Computed values

Calculations on La2Ir4ZnP3 (P-4m2) with r2SCAN meta-GGA (remark: metallic, and in good metals electrons carry most of the heat) yield a K/G of 2.57, a longitudinal sound velocity of 4.86 km/s, a shear wave velocity of 2.46 km/s, an average speed of sound of 2.76 km/s, a Debye temperature of 318 K and a glass limit of κ$_{lat}$ of 0.82 W m⁻¹ K⁻¹.
With r²SCAN+rVV10, we obtain for TbPo (Fm$\bar{3}$m) (remark: metallic, and in good metals electrons carry most of the heat) a K/G of 3.71, a longitudinal sound velocity of 2.94 km/s, a shear wave velocity of 1.31 km/s, an average speed of sound of 1.48 km/s, a Debye temperature of 140 K and a glass limit of κ$_{lat}$ of 0.31 W m⁻¹ K⁻¹.
Calculations on C$_{6}$H$_{4}$N$_{2}$S$_{3}$ (Cc) with r²SCAN+rVV10 yield a K/G of 1.78, a longitudinal sound velocity of 3.54 km/s, a shear wave velocity of 2.00 km/s, an average speed of sound of 2.23 km/s, a Debye temperature of 285 K and a glass limit of κ$_{lat}$ of 0.78 W m⁻¹ K⁻¹.
With r²SCAN+rVV10, we obtain for ZnBeTe$_{2}$ (Cm) a K/G of 1.76, a longitudinal sound velocity of 4.25 km/s, a shear wave velocity of 2.42 km/s, an average speed of sound of 2.69 km/s, a Debye temperature of 273 K and a glass limit of κ$_{lat}$ of 0.59 W m⁻¹ K⁻¹.
With r2SCAN meta-GGA, we obtain for MgZrRhGa (F$\bar{4}$3m) a K/G of 3.12, a longitudinal sound velocity of 5.02 km/s, a shear wave velocity of 2.38 km/s, an average speed of sound of 2.68 km/s, a Debye temperature of 310 K and a glass limit of κ$_{lat}$ of 0.82 W m⁻¹ K⁻¹.
Calculations on YCoIrGe$_{2}$ (I$\bar{4}$m2) with r2SCAN meta-GGA (remark: metallic, and in good metals electrons carry most of the heat) yield a K/G of 1.85, a longitudinal sound velocity of 4.94 km/s, a shear wave velocity of 2.77 km/s, an average speed of sound of 3.08 km/s, a Debye temperature of 359 K and a glass limit of κ$_{lat}$ of 0.89 W m⁻¹ K⁻¹.
With r2SCAN meta-GGA, we obtain for TiNi$_{4}$Au (F$\bar{4}$3m) (remark: metallic, and in good metals electrons carry most of the heat) a K/G of 2.15, a longitudinal sound velocity of 5.60 km/s, a shear wave velocity of 3.00 km/s, an average speed of sound of 3.35 km/s, a Debye temperature of 433 K and a glass limit of κ$_{lat}$ of 1.2 W m⁻¹ K⁻¹.
With r2SCAN meta-GGA, we obtain for Sc$_{3}$Zr$_{2}$Sb$_{3}$ (P6$_{3}$/mcm) (remark: metallic, and in good metals electrons carry most of the heat) a K/G of 1.86, a longitudinal sound velocity of 5.09 km/s, a shear wave velocity of 2.85 km/s, an average speed of sound of 3.17 km/s, a Debye temperature of 333 K and a glass limit of κ$_{lat}$ of 0.74 W m⁻¹ K⁻¹.